At the PBE+D3 level, α-sodium trioxovanadate(V) shows a cell volume V (40 atoms) of 557.6 Å³.